Computed values

Compound, Space group, Case, Functional, Remark, Result
RbLiZrF6, "P312, No. 149", -, HSE06, -, ΔH_f -3.57 eV per atom
tetragonal lanthanum oxyfluoride, "P4/nmm, No. 129", fluorine self-interstitial, r²SCAN with HSE06 band edges, further charges may be stable, number of unpaired spins in charge state 0 1; number of unpaired spins in charge state -1 0.00
SrCaYBiO6, P-1, -, r2SCAN, -, stiffness coefficient c44 69.3 GPa; stiffness coefficient c55 61.0 GPa; stiffness coefficient c66 76.6 GPa; stiffness coefficient c14 -1.8 GPa; stiffness coefficient c15 1.6 GPa; stiffness coefficient c16 8.2 GPa
PtRh3Al4, "Im-3m, No. 229", -, HSE06, doubtful: it includes the strain energy of another functional's geometry, ΔH_f -1.27 eV per atom